Q: What does DFT (r2SCAN) give for monoclinic Y2Pt2Al3 (C2/m, #12)?
A: The DOS at E_F is 0.52 per eV per atom.

Q: What does DFT (r2SCAN) give for trigonal YAl2Si2 (P-3m1, #164)?
A: The frequency of the highest phonon mode is 393 cm^-1, the average phonon wavenumber is 244 cm^-1, the θ_D (from mean phonon frequency) is 468 K, the largest gap in the vibrational density of states (VDOS) is 57 cm^-1, the zero-point energy is 45.3 meV/atom and the specific heat capacity at constant volume c_V (T = 298 K) is 0.551 J/(g K).
Experimentally, YAl2Si2 (P-3m1) has a Debye temperature of 390 K (CaAl2Si2 type, polycrystal, calorimetric, trace of Al impurity, relaxation calorimetry).

Task: estimate the DFT-LDA result for monoclinic C14H8S2 (P2_1/c, #14) (in the unit cell of C14H8Se2).
Answer: reciprocal of the direction-averaged inverse hole effective mass 4.540 m0

Q: What does HSE06 with spin–orbit coupling give for electrons in Cs2HgPdCl6 (I4/mmm)?
A: The maximum S²σ/τ at 300 K is 9.1 ×10¹⁰ W/(m K² s), the maximum S²σ/τ at 600 K is 21 ×10¹⁰ W/(m K² s) and the maximum S²σ/τ at 900 K is 29 ×10¹⁰ W/(m K² s).

Q: What does DFT (r2SCAN) give for orthorhombic Mn3FeP2 (Pmc2_1, #26)?
A: The partial DOS of Mn 3d states at E_F per eV and Mn atom is 0.48, the partial DOS of Fe 3d states at E_F per eV and Fe atom is 0.46 and the partial DOS of P 3p states at E_F per eV and P atom is 0.14.

Q: What does DFT (r2SCAN) give for rhombohedral Sc3Ir4Sn (R-3m, #166)?
A: The N(E_F) with SOC is 0.35 per eV per atom.

Q: What does r2SCAN+rVV10 give for cubic FrTlCl3 (Fm-3m, #225)?
A: The ΔE_hull is 5 meV/atom, the density is 5.21 g/cm³ and the formation enthalpy with spin-orbit coupling is -1.578 eV atom⁻¹.

Q: What does DFT (r2SCAN) give for hexagonal ScAlO3 (P-6m2, #187)?
A: The calculated energy band gap is 4.30 eV.

Q: What does DFT-LDA give for Mn2CoInN (P4/mmm)?
A: The density of states within about 0.2 eV of the Fermi energy is 0.980 states/eV per atom, the spin polarization near the Fermi level is -4.44 % and the largest on-site spin moment is 1.252 μB.

Q: What does r2SCAN+rVV10 give for a (110) slab of chalcopyrite MgSiAs2?
A: The surface IP is 5.49 eV.

Q: What does hybrid DFT (HSE06) give for K vacancy in K2GeF6 (P-3m1) (remark: further charges may be stable)?
A: The ε(0/1−) − E_v is 0.63 eV and the E_c − ε(0/1−) is 8.12 eV.

Task: estimate the rev-vdW-DF2 result for Hf2SnS5Se (P3m1).
Answer: V/N 22.8 Å^3/atom

Task: estimate the DFT (r2SCAN) result for Pt2InBi2 (P21/m) (remark: metallic, and in good metals electrons carry most of the heat).
Answer: K/G 4.19, longitudinal wave speed c_L 2.73 km s⁻¹, shear sound velocity 1.16 km s⁻¹, average elastic wave velocity v_m 1.31 km s⁻¹, Debye temperature T_D 133 K and minimum lattice thermal conductivity κ_min 0.33 W/mK

Q: What does hybrid DFT (HSE06) give for tetragonal CdHg2ZnTe4 (I-4, #82)?
A: The calculated smallest direct gap is 0.814 eV.

Q: What does r2SCAN+rVV10 give for silicon ditelluride (0001) on top of indium germanate (110), coincidence cell 3 (remark: this method failed a lab check: work of separation)?
A: The work of separation W_sep is 0.355 J m⁻².

Q: What does DFT (r2SCAN) give for orthorhombic CaWON2 (Pmc2_1, #26)?
A: The ΔE_hull is 0.0 meV/atom, the E_coh per atom is 6.06 eV atom⁻¹, the density is 6.93 g/cm³ and the formation enthalpy with spin-orbit coupling is -1.558 eV atom⁻¹.